Calculated properties

* clinopyroxene NaInGe$_{2}$O$_{6}$: r2SCAN meta-GGA averaged Na self-IFC 43 N/m, averaged In self-IFC 285 N/m, averaged Ge self-IFC 583 N/m, averaged O self-IFC 263 N/m
* Cu$_{3}$NbSe$_{3}$S (R3m, No. 160): r2SCAN meta-GGA averaged Cu self-IFC 76 N/m, averaged Nb self-IFC 370 N/m, averaged Se self-IFC 145 N/m, averaged S self-IFC 161 N/m
* lanthanum tungsten oxide La$_{2}$WO$_{6}$ (P2$_{1}$2$_{1}$2$_{1}$, No. 19): r2SCAN meta-GGA averaged La self-IFC 186 N/m, averaged W self-IFC 617 N/m, averaged O self-IFC 195 N/m
* orthorhombic strontium hydride: r2SCAN meta-GGA averaged Sr self-IFC 97 N/m, averaged H self-IFC 40 N/m